DFT results

Compound & Symmetry & Functional & Lowest zone-center optical phonon frequency (MLIP, imaginary shown as negative) [cm⁻¹] & MLIP highest zone-center phonon frequency without the non-analytical correction [cm⁻¹] & Lowest phonon frequency at cell-doubling wavevectors from a machine-learning potential (negative if imaginary) [cm⁻¹] & MLIP minimum phonon frequency ω$_{min}$ (negative if imaginary, otherwise 0) [cm⁻¹] & Highest phonon wavenumber calculated with a machine-learning force field [cm⁻¹] & Average phonon frequency from a machine-learning interatomic potential [cm⁻¹] \\
\hline
Ga1 In3 O6 & R$\bar{3}$ & a learned potential, harmonic, on a structure that the potential relaxed and DFT didn't & 106 & 698 & 77 & 0 & 702 & 352 \\
BaW2O7 & P21/c & PET-MAD, harmonic, on a structure that the potential relaxed and DFT didn't & 42 & 926 & 26 & 0 & 947 & 366 \\
La2 N1 Ni1 & Cmcm & a learned potential, harmonic, on a structure that the potential relaxed and DFT didn't & 65 & 361 & 32 & 0 & 368 & 161 \\